manganese hafnium tin oxide (MnHfSnO$_{6}$) in No. 102
functional: r2SCAN+U
rms displacement along one axis at 0 K (Mn): 0.034 Å
rms displacement along one axis at 0 K (Hf): 0.028 Å
rms displacement along one axis at 0 K (Sn): 0.029 Å
rms displacement along one axis at 0 K (O): 0.053 Å

barium palladium selenide (Ba$_{6}$PdSe$_{5}$) in No. 12
functional: r2SCAN+rVV10
rms displacement along one axis at 0 K (Ba): 0.041 Å
rms displacement along one axis at 0 K (Pd): 0.051 Å
rms displacement along one axis at 0 K (Se): 0.047 Å

RaFe2Se4 in I4/m
functional: r2SCAN+rVV10
rms displacement along one axis at 0 K (Ra): 0.045 Å
rms displacement along one axis at 0 K (Fe): 0.045 Å
rms displacement along one axis at 0 K (Se): 0.047 Å

titanium tantalum oxide (TiTa$_{3}$O$_{6}$) in No. 148
functional: r2SCAN+U
rms displacement along one axis at 0 K (Ti): 0.038 Å
rms displacement along one axis at 0 K (Ta): 0.025 Å
rms displacement along one axis at 0 K (O): 0.053 Å

thallium strontium niobium oxide (TlSr$_{2}$NbO$_{6}$) in No. 14
functional: DFT-r2SCAN
rms displacement along one axis at 0 K (Tl): 0.029 Å
rms displacement along one axis at 0 K (Sr): 0.042 Å
rms displacement along one axis at 0 K (Nb): 0.032 Å
rms displacement along one axis at 0 K (O): 0.062 Å

LaB$_{2}$C$_{2}$ in No. 127
functional: DFT-r2SCAN
rms displacement along one axis at 0 K (La): 0.032 Å
rms displacement along one axis at 0 K (B): 0.053 Å
rms displacement along one axis at 0 K (C): 0.052 Å

chalcopyrite AGS in No. 122
functional: DFT-r2SCAN
rms displacement along one axis at 0 K (Ag): 0.055 Å
rms displacement along one axis at 0 K (Ga): 0.044 Å
rms displacement along one axis at 0 K (S): 0.052 Å

calcium nickel oxide (CaNi$_{4}$O$_{8}$) in No. 166
functional: r2SCAN+U
rms displacement along one axis at 0 K (Ca): 0.050 Å
rms displacement along one axis at 0 K (Ni): 0.035 Å
rms displacement along one axis at 0 K (O): 0.050 Å

Gd4Si3S12 in R3c
functional: DFT-r2SCAN
rms displacement along one axis at 0 K (Gd): 0.039 Å
rms displacement along one axis at 0 K (Si): 0.047 Å
rms displacement along one axis at 0 K (S): 0.053 Å

Sr2NdSbO6 in P21/c
functional: DFT-r2SCAN
rms displacement along one axis at 0 K (Sr): 0.042 Å
rms displacement along one axis at 0 K (Nd): 0.031 Å
rms displacement along one axis at 0 K (Sb): 0.028 Å
rms displacement along one axis at 0 K (O): 0.060 Å

La3Cu3Sb4 in I-43d
functional: DFT-r2SCAN
rms displacement along one axis at 0 K (La): 0.036 Å
rms displacement along one axis at 0 K (Cu): 0.047 Å
rms displacement along one axis at 0 K (Sb): 0.036 Å

tantalum palladium sulfide (Ta$_{2}$Pd$_{3}$S$_{8}$) in No. 55
functional: DFT-r2SCAN
rms displacement along one axis at 0 K (Pd): 0.036 Å
rms displacement along one axis at 0 K (Ta): 0.030 Å
rms displacement along one axis at 0 K (S): 0.048 Å

calcium magnesium arsenide (CaMg$_{2}$As$_{2}$) in No. 164
functional: DFT-r2SCAN
rms displacement along one axis at 0 K (Ca): 0.054 Å
rms displacement along one axis at 0 K (Mg): 0.057 Å
rms displacement along one axis at 0 K (As): 0.042 Å

lithium terbium oxide (LiTbO$_{2}$) in No. 62
functional: DFT-r2SCAN
rms displacement along one axis at 0 K (Li): 0.084 Å
rms displacement along one axis at 0 K (Tb): 0.031 Å
rms displacement along one axis at 0 K (O): 0.056 Å

Al6C3N2 in R-3m
functional: DFT-r2SCAN
rms displacement along one axis at 0 K (Al): 0.044 Å
rms displacement along one axis at 0 K (C): 0.050 Å
rms displacement along one axis at 0 K (N): 0.051 Å

Cu$_{2}$ZnSiTe$_{2}$S$_{2}$ in No. 42
functional: DFT-r2SCAN
rms displacement along one axis at 0 K (Cu): 0.053 Å
rms displacement along one axis at 0 K (Zn): 0.051 Å
rms displacement along one axis at 0 K (Si): 0.049 Å
rms displacement along one axis at 0 K (Te): 0.038 Å
rms displacement along one axis at 0 K (S): 0.051 Å

LaTiAsO$_{2}$ in No. 63
functional: DFT-r2SCAN
rms displacement along one axis at 0 K (La): 0.032 Å
rms displacement along one axis at 0 K (Ti): 0.045 Å
rms displacement along one axis at 0 K (As): 0.038 Å
rms displacement along one axis at 0 K (O): 0.056 Å

RbSc5Te8 in C2/m
functional: r2SCAN+rVV10
rms displacement along one axis at 0 K (Rb): 0.072 Å
rms displacement along one axis at 0 K (Sc): 0.050 Å
rms displacement along one axis at 0 K (Te): 0.040 Å

calcium manganese antimonide (CaMn$_{2}$Sb$_{2}$) in No. 164
functional: r2SCAN+rVV10
rms displacement along one axis at 0 K (Ca): 0.055 Å
rms displacement along one axis at 0 K (Mn): 0.049 Å
rms displacement along one axis at 0 K (Sb): 0.039 Å

Mg$_{4}$As$_{2}$O in No. 139
functional: DFT-r2SCAN
rms displacement along one axis at 0 K (Mg): 0.061 Å
rms displacement along one axis at 0 K (As): 0.041 Å
rms displacement along one axis at 0 K (O): 0.062 Å

Li$_{2}$Pt(OH)$_{6}$ (lithium hexahydroxyplatinate) in No. 147
functional: r2SCAN+rVV10
rms displacement along one axis at 0 K (Li): 0.089 Å
rms displacement along one axis at 0 K (Pt): 0.030 Å
rms displacement along one axis at 0 K (O): 0.061 Å
rms displacement along one axis at 0 K (H): 0.130 Å

C$_{10}$H$_{18}$N$_{2}$O$_{6}$Zn$_{2}$ in No. 14
functional: r2SCAN+rVV10
rms displacement along one axis at 0 K (N): 0.055 Å
rms displacement along one axis at 0 K (H): 0.130 Å
rms displacement along one axis at 0 K (Zn): 0.047 Å
rms displacement along one axis at 0 K (C): 0.062 Å
rms displacement along one axis at 0 K (O): 0.070 Å

indium aluminum antimonide (InAlSb$_{2}$) in No. 160
functional: r2SCAN+rVV10
rms displacement along one axis at 0 K (In): 0.043 Å
rms displacement along one axis at 0 K (Al): 0.055 Å
rms displacement along one axis at 0 K (Sb): 0.040 Å

Mg$_{4}$TeSe$_{2}$S in No. 115
functional: r2SCAN+rVV10
rms displacement along one axis at 0 K (Mg): 0.061 Å
rms displacement along one axis at 0 K (Te): 0.044 Å
rms displacement along one axis at 0 K (Se): 0.047 Å
rms displacement along one axis at 0 K (S): 0.055 Å